DFT results

RPBE run on TiWO₅ (Pmn2₁, orthorhombic) finished: cell volume = 195.6 Å³, number of atoms in the cell = 14
r2SCAN meta-GGA run on Sr₄ZnO₅ (I4, tetragonal) finished: volume of the conventional unit cell (20 atoms) = 317.2 Å³
r2SCAN meta-GGA run on TaCoSi (Pnma, orthorhombic) finished: volume of the unit cell = 156.4 Å³, number of formula units Z = 4
DFT (PBE) run on Ga₃AlO₆ (R3, rhombohedral) finished: cell volume (hexagonal axes) = 292.4 Å³, number of formula units Z = 3, volume per atom = 9.746 Å³
rev-vdW-DF2 run on Ta₂MoCN₂ (Amm2, orthorhombic) finished: conventional cell volume = 135.6 Å³, number of atoms in the cell = 12
r2SCAN+rVV10 run on AlB2-type yttrium diboride (P6/mmm, hexagonal) finished: cell volume V = 36.27 Å³, number of formula units Z = 1
r2SCAN+rVV10 run on Ge5Se4S (Cmcm) finished: conventional cell volume = 1034 Å³, number of formula units Z = 4
r2SCAN+SOC run on Ag₂ZnTiS₄ (I-4, tetragonal) finished: conventional cell volume (16 atoms) = 348.6 Å³
MACE-MPA-0 (machine-learned potential) run on Ti3Ru2Ga3 (P-62m) finished: unit cell volume (8 atoms) = 123.8 Å³, volume per atom = 15.48 Å³
DFT (PBEsol) run on RhCuIn2 (P4/mmm) finished: unit-cell volume (Z = 1) = 65.21 Å³
PBE+U run on tavorite VPO₄F finished: unit cell volume = 345.2 Å³, number of atoms in the cell = 28
r2SCAN+rVV10 run on Na₁₃Cd₂ (P-1, triclinic) finished: unit cell volume = 495.3 Å³, number of formula units Z = 1, volume per atom = 33.02 Å³
DFT (PBE) run on AlScO3 (Pm-3m) finished: unit cell volume (5 atoms) = 48.44 Å³
r2SCAN+rVV10 run on Tl3Zn2Cl2F5 (I4/mmm) finished: unit cell volume (Z = 2) = 423.4 Å³
PBEsol+D3 run on Hg₂ZnTe₃ (Imm2, orthorhombic) finished: unit cell volume (12 atoms) = 368.2 Å³
r2SCAN+U run on Sc2Ti2O7 (Fd-3m) finished: unit cell volume = 943.4 Å³, number of atoms in the cell = 88, volume per atom = 10.72 Å³
DFT (PBEsol) run on Fe2Pd (I4/mmm) finished: conventional cell volume (6 atoms) = 75.78 Å³
r2SCAN meta-GGA run on MoPd2 (P63/mmc) finished: unit cell volume = 90.30 Å³, number of atoms in the cell = 6
SCAN+rVV10 run on CaMg2S3 (Immm) finished: unit cell volume = 231.3 Å³, number of atoms in the cell = 12, volume per atom = 19.28 Å³
r2SCAN meta-GGA run on Hg₂SSe (I-42d, tetragonal) finished: unit cell volume = 443.8 Å³, number of formula units Z = 4
r2SCAN meta-GGA run on Eu(BH₄)₃ (Fm-3c, cubic) finished: volume of the conventional unit cell = 1413 Å³, number of atoms in the cell = 128
DFT (PBE) run on PrOsSi₃ (I4mm, tetragonal) finished: conventional cell volume (Z = 2) = 182.5 Å³, volume per atom = 18.25 Å³
LAK run on Al₂SbAs (P-4m2, tetragonal) finished: cell volume = 108.1 Å³, number of formula units Z = 1
PET-MAD-S 1.6 (machine-learned potential) run on Ca₂MgAl₆C₆ (P-31m, trigonal) finished: volume of the unit cell = 189.0 Å³, number of formula units Z = 1, volume per atom = 12.60 Å³
SCAN run on molybdenum (Fm-3m, cubic) finished: unit cell volume (4 atoms) = 63.23 Å³, volume per atom = 15.81 Å³
PBE+rVV10L run on B2 ScPt (Pm-3m, cubic) finished: volume of the unit cell (2 atoms) = 35.68 Å³, volume per atom = 17.84 Å³
DFT (PBE) run on RuCoSi₄ (P4/mmm, tetragonal) finished: cell volume V (6 atoms) = 83.55 Å³
MACE-MPA-0 (machine-learned potential) run on Pd₃Ni₅ (Cmmm, orthorhombic) finished: unit-cell volume = 203.3 Å³, number of formula units Z = 2
r2SCAN+U+rVV10 run on NaNiAl₃Cl₁₂ (P2₁/c, monoclinic) finished: unit cell volume (68 atoms) = 1801 Å³
r2SCAN+rVV10 run on Co₂Zn₃Sb₄ (P2₁/c, monoclinic) finished: unit-cell volume = 1315 Å³, number of atoms in the cell = 72, volume per atom = 18.27 Å³
DFT (PBEsol) run on CdZnO₂ (P3m1, trigonal) finished: unit-cell volume = 55.76 Å³, number of formula units Z = 1
SCAN+rVV10 run on In₄GaAlAs₆ (P3m1, trigonal) finished: unit-cell volume = 314.5 Å³, number of formula units Z = 1